Calculated properties

Within r²SCAN, Nb₄W₃Cr intermetallic in P4/mmm, no. 123 is found to have an E_form of 0.04 eV/atom.
Within DFT-LDA, Cu6Se in R-3m (remark: doubtful: it includes the strain energy of another functional's geometry) is found to have an E_form of 0.16 eV/atom.
the yttrium platinum oxide Y₂Pt₂O₇ in Imma, no. 74 was studied in HSE, where its E_form equals -2.03 eV/atom.
Within r²SCAN, the barium calcium platinum boride Ba₂CaPt₇B₂ in R3̄m, no. 166 is found to have an E_form of -0.84 eV/atom.